Computed values

When P42/mmc PtS(101) on Cmc21 Cs2S3(010) is calculated with r2SCAN+rVV10, the interfacial work of separation is 0.63 J m⁻², the d$_{min}$ (film–substrate) is 2.36 Å and the interface dipole barrier is 2.89 eV. We ran r2SCAN+rVV10 on PrCd(100) [Pm-3m] on Ag$_2$BaGeS$_4$(110) [I-42m] (remark: this method failed a lab check: work of separation) and found that its interfacial work of separation is 2.62 J m⁻². We ran r2SCAN+rVV10 on Ag$_3$PSe$_4$(110) [Pmn2$_1$] on TiP$_2$S$_6$(110) [Fdd2] and found that its interfacial work of separation is 0.195 J m⁻², its d$_{min}$ (film–substrate) is 2.51 Å and its interface dipole barrier is -0.153 eV. We ran r2SCAN+rVV10 on Ti$_2$AlC(0001) [P6$_3$/mmc] on As(0001) [R-3m] and found that its interfacial work of separation is 3.21 J m⁻², its d$_{min}$ (film–substrate) is 2.51 Å and its Φ(Ti$_2$AlC) − Φ(As) is 0.30 eV. When HfSe$_2$(0001) [P-3m1] on Ta$_2$O$_5$(110) [C2/c] is calculated with r2SCAN+rVV10, the interfacial work of separation is 0.413 J m⁻², the d$_{min}$ (film–substrate) is 2.91 Å and the interface dipole barrier is -0.896 eV. When FePt(001) [P4/mmm] on Nd(0001) [P6$_3$/mmc] is calculated with r2SCAN+rVV10, the interfacial work of separation is 3.73 J m⁻², the d$_{min}$ (film–substrate) is 2.72 Å and the Φ(FePt) − Φ(Nd) is 1.78 eV. We ran r2SCAN+rVV10 on TiO$_2$(112) [I4$_1$/amd] on SrTiN$_2$(001) [P4/nmm] and found that its interfacial work of separation is 0.935 J m⁻², its d$_{min}$ (film–substrate) is 2.48 Å and its interface dipole barrier is 2.42 eV. We ran r2SCAN+rVV10 on Nb$_3$Pt(111) [Pm-3n] on KLaS$_2$(0001) [R-3m] (remark: this method failed a lab check: work of separation) and found that its interfacial work of separation is 0.60 J m⁻². We ran r2SCAN+rVV10 on CaMg$_2$N$_2$(10-11) [P-3m1] on SrCN$_2$(11-20) [R-3m] and found that its interfacial work of separation is 0.87 J m⁻², its d$_{min}$ (film–substrate) is 2.17 Å and its interface dipole barrier is 0.51 eV. When Ru(10-10) [P6$_3$/mmc] on HoAs(100) [Fm-3m] is calculated with r2SCAN+rVV10, the interfacial work of separation is 3.15 J m⁻², the d$_{min}$ (film–substrate) is 2.39 Å and the Φ(Ru) − Φ(HoAs) is 0.80 eV. When AlAs(110) [F-43m] on Si(100) [Fd-3m], coincidence cell 2 is calculated with r2SCAN+rVV10, the interfacial work of separation is 1.37 J m⁻², the d$_{min}$ (film–substrate) is 2.36 Å and the interface dipole barrier is -0.297 eV. When TiNiSn(100) [F-43m] on Sr$_2$ZnN$_2$(001) [I4/mmm] is calculated with r2SCAN+rVV10, the interfacial work of separation is 1.30 J m⁻², the d$_{min}$ (film–substrate) is 1.82 Å and the interface dipole barrier is 2.52 eV. When Rh(111) on a rock salt-type KBr(001) substrate is calculated with r2SCAN+rVV10 (remark: this method failed a lab check: a work of adhesion's change between two substrates), the interfacial work of separation is 0.590 J m⁻², the W$_{ad}$ (capped at 2γ_metal) is 0.585 J m⁻² and the contact angle is 141 °. We ran r2SCAN+rVV10 on Tm(10-10) [P6$_3$/mmc] on LaCuO$_2$(01-12) [R-3m] (remark: this method failed a lab check: work of separation) and found that its interfacial work of separation is 2.44 J m⁻². When Cmcm HfSi2(021) on P63/mmc Ru(0001) is calculated with r2SCAN+rVV10, the interfacial work of separation is 4.45 J m⁻², the d$_{min}$ (film–substrate) is 2.24 Å and the Φ(HfSi$_2$) − Φ(Ru) is -0.313 eV. When RuTe$_2$(110) [Pa-3] on GaP(110) [F-43m] is calculated with r2SCAN+rVV10, the interfacial work of separation is 1.14 J m⁻², the d$_{min}$ (film–substrate) is 2.47 Å and the interface dipole barrier is -0.46 eV. When MgGeP$_2$(101) [I-42d] on CuAlO$_2$(01-12) [R-3m] is calculated with r2SCAN+rVV10, the interfacial work of separation is 1.12 J m⁻², the d$_{min}$ (film–substrate) is 1.98 Å and the interface dipole barrier is 0.22 eV. We ran r2SCAN+rVV10 on R-3m LiCoO2(10-14) on P63/mmc MoSe2(0001), fit 2 and found that its interfacial work of separation is 0.555 J m⁻², its d$_{min}$ (film–substrate) is 2.67 Å and its interface dipole barrier is 0.0795 eV. We ran r2SCAN+rVV10 on Ta$_2$N(10-10) [P-31m] on CsCuO(100) [Cmcm] (remark: this method failed a lab check: work of separation) and found that its interfacial work of separation is 1.53 J m⁻². When Mg(10-10) [P6$_3$/mmc] on NdTe(100) [Fm-3m] is calculated with r2SCAN+rVV10, the interfacial work of separation is 0.818 J m⁻², the d$_{min}$ (film–substrate) is 3.24 Å and the Φ(Mg) − Φ(NdTe) is 0.626 eV. We ran r2SCAN+rVV10 on P-31m CaSb2O6(10-12) on P21 HfZrO4(001) [ferroelectric hafnia (100)] and found that its interfacial work of separation is 1.47 J m⁻², its d$_{min}$ (film–substrate) is 2.04 Å and its interface dipole barrier is 0.36 eV. We ran r2SCAN+rVV10 on BaB$_2$O$_4$(11-20) [R3c] on Ga$_2$O$_3$(100) [C2/m] and found that its interfacial work of separation is 0.710 J m⁻², its d$_{min}$ (film–substrate) is 1.90 Å and its interface dipole barrier is -1.31 eV. We ran r2SCAN+rVV10 on Sc$_2$Si$_2$O$_7$(110) [C2/m] on MoO$_3$(100) [Pnma] and found that its interfacial work of separation is 0.32 J m⁻², its d$_{min}$ (film–substrate) is 2.41 Å and its interface dipole barrier is 0.56 eV. We ran r2SCAN+rVV10 on ZrS$_2$(0001) [P-3m1] on GdNbO$_4$(22-1) [C2/c] and found that its interfacial work of separation is 0.781 J m⁻², its d$_{min}$ (film–substrate) is 2.01 Å and its interface dipole barrier is 0.456 eV.